When Cd$_{3}$ZnO$_{4}$ (P-43m) is calculated with HSE06, the energy of formation is -1.12 eV/atom.
When CsMgAgS$_{2}$ (Cmme) (+1.5% biaxial strain in the (010) plane) is calculated with PBEsol (remark: without LO-TO splitting), the top optical phonon is 374 cm-1.
We ran HISS on a free-standing 2D crystal of 4H-silver iodide (4 layers) and found that its mean electron mass is 0.29 m_e.
We ran r²SCAN on Pd$_{5}$AlSe (P4/mmm) and found that its colour CIELAB (L*) is 82, its colour CIELAB (a*) is 3, its colour CIELAB (b*) is 4 and its colour CIELAB (C*) is 5.
When Mg$_{2}$PtAg (Pmmm) is calculated with r²SCAN, the field gradient Vzz (Mg) is -0.14 ×10²¹ V/m², the quadrupole coupling size (Mg) is 0.669 MHz, the highest NQR line (Mg) is 0.201 MHz, the field gradient Vzz (Ag) is -1.32 ×10²¹ V/m² and the field gradient's asymmetry (Ag) is 0.64.
We ran r²SCAN on BaAg$_{6}$Sn$_{2}$ (P4/mmm) (remark: metallic, and in good metals electrons carry most of the heat) and found that its bulk over shear modulus is 2.63, its longitudinal sound speed is 3.42 km/s, its transverse sound speed is 1.72 km/s, its mean sound speed is 1.93 km/s, its Debye temperature is 202 K and its minimum lattice thermal conductivity is 0.47 W/(m K).
When WGa$_{3}$ (Pmm2) is calculated with r2SCAN+D3(BJ)-ATM, the volume is 15.3 Å³/atom.
We ran r²SCAN on the (100) face of zinc selenite (Pbca) (terminated by O over Se) and found that its filled surface states above valence top is 0.13 eV and its tensile surface stress averaged over directions is 1.1 N/m.